Computed values

With r²SCAN, we obtain for BaAuIn (P-62m) a field gradient Vzz (Ba) of 7.20 ×10²¹ V/m², a field gradient's asymmetry (Ba) of 0.43, a quadrupole coupling size (Ba) of 41.1 MHz, a highest NQR line (Ba) of 21.2 MHz, a field gradient Vzz (In) of -3.22 ×10²¹ V/m² and a field gradient's asymmetry (In) of 0.09.
Calculations on La2Ir4Ga3Sb (P-4m2) with r²SCAN yield a shear modulus of 38.1 GPa, a Young's modulus of 105 GPa, a Poisson ratio of 0.38, a density of 11.6 g/cm³, a hydrostatic bulk modulus of 144 GPa and a universal anisotropy index of 0.04.
Calculations on C8H12N2O3 (P-1) with r2SCAN+rVV10 yield an electrons per atom (filled shells, C 2p) of 2.7, a band centre from the valence band top (filled shells, C 2p) of -5.12 eV, an electrons per atom (filled shells, H 1s) of 0.6, a band centre from the valence band top (filled shells, H 1s) of -5.67 eV, an electrons per atom (filled shells, O 2p) of 4.8 and a band centre from the valence band top (filled shells, O 2p) of -3.27 eV.
With r2SCAN+U, we obtain for inverse weberite ZnFeF5·2H2O an energy above hull of 0.0 meV/atom and a density of 3.21 g/cm³.
Calculations on InAl3AsSb3 (Cm) with PET-OMat-S (machine-learned potential) yield a shear modulus (Hill average) of 26.07 GPa, a Young's modulus (Hill average) of 66.43 GPa, a Poisson's ratio (Hill average) of 0.274, a Vickers hardness (empirical estimate) of 3.937 GPa, a longitudinal speed of sound in a polycrystal of 4.349 km/s and a transverse speed of sound in a polycrystal of 2.426 km/s.
With r2SCAN+rVV10, we obtain for Th6PSe3S2 (C2/m) a plasma frequency of 4.35 eV, a rms Fermi velocity of 5.56 ×10⁵ m/s, a resistivity times mean free path of 15.6 ×10⁻¹⁶ Ω m², a lowest plasma frequency of 3.96 eV, a highest plasma frequency of 4.61 eV and a resistivity times mean free path along best axis of 14.1 ×10⁻¹⁶ Ω m².
With PBEsol, we obtain for W2IrNi (Pmm2) (uniaxially strained by +3% along [100]) (remark: doubtful) an energy relative to the unstrained cell of 17.32 meV/atom.
With r2SCAN+rVV10, we obtain for C10H4O9Sr2 (C2/c) a formation energy of -1.2 eV per atom.
With r²SCAN, we obtain for BaSrZnF6 (Imm2) a hole mass (harmonic mean over directions) of 4.524 m_e.
With HSE06 + SOC, we obtain for Ge4Se3S (Pmn21) a undoped Seebeck coefficient (600 K) of 102 μV/K and a undoped Seebeck coefficient (900 K) of 49 μV/K.
Calculations on ZnSc2O4 spinel with r2SCAN+rVV10 yield a density of 4.42 g/cm³, an energy above competing phases of 41 meV/atom and a cohesive energy of 6.30 eV/atom.
With r2SCAN+rVV10, we obtain for Cs4PbGe3Cl12 (Im-3m) a mean Bader charge (Cs) of 0.89 e, a mean Bader charge (Pb) of 1.29 e, a mean Bader charge (Ge) of 1.18 e and a mean Bader charge (Cl) of -0.70 e.